Simulation summary

Nb1 S6 Ta2 in P3m1; r2SCAN+rVV10; E_f: -1.21 eV/atom
Hg1 S6 Ta2 in C2/m; DFT-r2SCAN; E_f: -0.85 eV/atom
Mg1 O5 Sc2 Yb1 in Cmcm; DFT-PBE; E_f: -3.18 eV/atom
C4 In2 K1 in P6/mmm; r2SCAN+rVV10; E_f: -0.08 eV/atom
Cs2 Li1 P1 S4 in C2; DFT-r2SCAN; E_f: -1.20 eV/atom
As2 Hg1 O6 in P63/mcm; DFT-r2SCAN; E_f: -1.14 eV/atom
Pb1 S2 Sn1 in R-3m; DFT-r2SCAN; E_f: -0.52 eV/atom
Al2 B4 Na1 in Immm; DFT-PBEsol; E_f: 0.06 eV/atom
Cd5 La3 Zn1 in P-62m; DFT-r2SCAN; E_f: -0.40 eV/atom
rocksalt CsF; B3LYP; E_f: -2.82 eV/atom [measured: formation enthalpy -131.8 kcal/mol (single crystal, 298 K)]
GaAl2As2P in P3m1; PBEsol+D3(BJ) (remark: doubtful: it includes the strain energy of another functional's geometry); E_f: -0.37 eV/atom
Cu1 Ga4 Mn1 S8 in P1; DFT-PBEsol; E_f: -0.58 eV/atom